At the r2SCAN with HSE06 band edges level, P at the N position in alpha-Si₃N₄ in P31c (6c site at fractional coordinates (0.0, 0.69, 0.04), growth optimized for forming this defect) shows a formation energy (E_F = E_g/2) of 3.07 eV.
At the r2SCAN+rVV10 with HSE06 band edges level, an O vacancy defect in Sr₄Bi₂O in I4/mmm (under the most favorable growth conditions for the defect) (remark: further charges may be stable; By its imaginary polar vibration the perfect crystal would distort at 0 K, and these numbers are for the undistorted form) shows a formation energy (E_F = E_g/2) of -0.10 eV.
According to r2SCAN+rVV10 with HSE06 band edges, I at the Se position in 2H beta-GaSe (under the most favorable growth conditions for the defect) has a formation energy (E_F = E_g/2) of 1.41 eV.
According to r2SCAN with HSE06 band edges, interstitial Zr in ZrOS in P213 (in the growth that favours it most) has a formation energy (E_F = E_g/2) of 4.84 eV.
At the r2SCAN with HSE06 band edges level, antisite Sb on the Zn sublattice in Li₃Zn₂SbO₆ in C2/m (under the most favorable growth conditions for the defect) (remark: further charges may be stable) shows a formation energy (E_F = E_g/2) of 0.84 eV.
At the r2SCAN with HSE06 band edges level, P on Si's site in BaSi4O9 in P-6c2 (site 6k at 0.45 0.03 0.25, in the growth that favours it most) shows a formation energy (E_F = E_g/2) of 0.82 eV.
At the r2SCAN with HSE06 band edges level, H at an interstitial site in FePS in P2₁/c (under the most favorable growth conditions for the defect) shows a formation energy (E_F = E_g/2) of 1.35 eV.
According to r2SCAN with HSE06 band edges, Sb at the Si position in low quartz (SiO₂) (under the most favorable growth conditions for the defect) has a formation energy (E_F = E_g/2) of 2.43 eV.
At the r2SCAN with HSE06 band edges level, a Se vacancy defect in Cu₂Al₂TeSe₃ in C2 (4c site at fractional coordinates (0.25, 0.26, 0.75), growth optimized for forming this defect) (remark: further charges may be stable) shows a formation energy (E_F = E_g/2) of 2.34 eV.
According to r2SCAN+rVV10 with HSE06 band edges, an Ag vacancy defect in Ag₂InAlSe₄ in I-4 (2c site at fractional coordinates (0, 0.5, 0.25), growth optimized for forming this defect) has a formation energy (E_F = E_g/2) of 0.16 eV.
At the r2SCAN+rVV10 with HSE06 band edges level, H at an interstitial site in V₂O₅ in Cmcm (host decomposition products as atomic reservoirs) (remark: further charges may be stable) shows a formation energy (E_F = E_g/2) of 0.07 eV.
According to r2SCAN with HSE06 band edges, a N interstitial in Zr₃N₄ in Pnma (host decomposition products as atomic reservoirs) (remark: further charges may be stable) has a formation energy (E_F = E_g/2) of 3.59 eV.
At the r2SCAN with HSE06 band edges level, Cl at the O position in layered LiNbO₂ (under the most favorable growth conditions for the defect) shows a formation energy (E_F = E_g/2) of 3.55 eV.
According to r2SCAN with HSE06 band edges, Bi vacancy in Bi12TiO20 in I23 (in the growth that favours it most) has a formation energy (E_F = E_g/2) of 2.05 eV.
At the r2SCAN with HSE06 band edges level, H at an interstitial site in K₂Ge(IO₃)₆ in R-3 (host decomposition products as atomic reservoirs) shows a formation energy (E_F = E_g/2) of 1.01 eV.
At the r2SCAN with HSE06 band edges level, a Sr interstitial in SrTiO₃ in Imma (under the most favorable growth conditions for the defect) (remark: By its imaginary polar vibration the perfect crystal would distort at 0 K, and these numbers are for the undistorted form) shows a formation energy (E_F = E_g/2) of 3.45 eV.